Computed values

Within r²SCAN, tetragonal Mg<sub>2</sub>GaF<sub>7</sub> in #136 is found to have a bulk modulus of 86 GPa.

Hf2NbC3 in P-3m1 was studied in MACE-MPA-0 (machine-learned potential), where its bulk modulus equals 295 GPa.

Within r²SCAN, monoclinic Sc<sub>4</sub>As<sub>2</sub>TeSe in #10 is found to have a bulk modulus of 82 GPa.

Within r²SCAN, hexagonal TiRe<sub>5</sub>N<sub>3</sub> in #186 is found to have a bulk modulus of 388 GPa.

Within r²SCAN, monoclinic Zr<sub>2</sub>CoSn<sub>2</sub> in #12 is found to have a bulk modulus of 113 GPa.

Within r²SCAN, tetragonal Au<sub>8</sub>Li in #139 is found to have a bulk modulus of 136 GPa.

triple perovskite barium cobalt niobate was studied in r2SCAN+U, where its bulk modulus equals 147 GPa.

Within r²SCAN, hexagonal NdCdGa in #189 is found to have a bulk modulus of 68 GPa.

Within HSE06, tetragonal Ni<sub>5</sub>PdIn<sub>2</sub> in #139 (remark: doubtful) is found to have a bulk modulus of 140 GPa.

trigonal Cu<sub>2</sub>FeIrO<sub>4</sub> in #164 was studied in r2SCAN+U, where its bulk modulus equals 174 GPa.

hexagonal EuCdPb in #186 was studied in r²SCAN, where its bulk modulus equals 41 GPa.

Within r²SCAN, Cu7Ge in Pmmn is found to have a bulk modulus of 153 GPa.

tetragonal Rh<sub>5</sub>Zn<sub>2</sub>Sn in #139 was studied in r²SCAN, where its bulk modulus equals 208 GPa.

monoclinic Cu<sub>6</sub>AuSi<sub>2</sub> in #12 was studied in r²SCAN, where its bulk modulus equals 141 GPa.

hexagonal Nb<sub>2</sub>Si in #189 was studied in r²SCAN, where its bulk modulus equals 194 GPa.

Within SevenNet-l3i5 (machine-learned potential), orthorhombic BaMo<sub>2</sub>F<sub>8</sub> in #71 (remark: not the ground state) is found to have a bulk modulus of 41 GPa.

orthorhombic Sc<sub>5</sub>Sn in #65 was studied in r²SCAN, where its bulk modulus equals 65 GPa.

orthorhombic V<sub>5</sub>Mo in #65 was studied in r²SCAN, where its bulk modulus equals 169 GPa.

orthorhombic PbFeO(BO<sub>3</sub>) in #62 was studied in MS2, Reuss's bound, as under hydrostatic pressure, where its bulk modulus equals 73 GPa.

orthorhombic Y<sub>3</sub>AuZn in #63 was studied in r²SCAN, where its bulk modulus equals 66 GPa.

Within r²SCAN, SiO2 in Fd-3m is found to have a bulk modulus of 158 GPa. As measured, SiO2 (amorphous) has a bulk modulus of 38 GPa (293 K).

Within r²SCAN, monoclinic Lu<sub>5</sub>Ru<sub>2</sub>O<sub>12</sub> in #12 is found to have a bulk modulus of 183 GPa.

monoclinic Ti<sub>2</sub>Zr<sub>2</sub>N<sub>3</sub> in #12 was studied in MACE-MPA-0 (machine-learned potential), where its bulk modulus equals 203 GPa.

Within r²SCAN, cubic V<sub>6</sub>CrGa in #200 is found to have a bulk modulus of 171 GPa.